Calculated properties

r²SCAN run on Ba3PaF10 (space group Cmcm, No. 63) finished: ΔEf = -4.2 eV/atom
SevenNet-l3i5 (machine-learned potential) run on LaIr2Zn2 (space group I4/mmm, No. 139) finished: ΔEf = -0.4 eV/atom
r²SCAN run on Rb3YF6 (space group I4/mmm) finished: ΔEf = -3.5 eV/atom
r²SCAN run on HoNiB4 (space group I4/mmm, No. 139) finished: ΔEf = -0.6 eV/atom
r²SCAN run on Ni0.25Mg0.75S (space group Fm-3m, No. 225), random solid solution finished: ΔEf = -1.3 eV/atom
RPA@r2SCAN run on SiSnO4 (space group Cmmm) finished: ΔEf = -2.3 eV/atom
r²SCAN run on NaPb3PmO5 (space group P-1, No. 2) finished: ΔEf = -1.9 eV/atom
r2SCAN+U run on AlMoO4 (space group Cmmm) finished: ΔEf = -2.6 eV/atom
r²SCAN run on TlAlS2 (space group I-42d, No. 122) finished: ΔEf = -1.0 eV/atom
r²SCAN run on Na4BeF6 (space group Cc, No. 9) finished: ΔEf = -3.1 eV/atom
rev-vdW-DF2 run on Zn3CdSn2O6 (space group P4mm, No. 99) finished: ΔEf = -1.1 eV/atom
r2SCAN+D3(BJ) run on VSb2S6 (space group R3, No. 146) finished: ΔEf = -0.4 eV/atom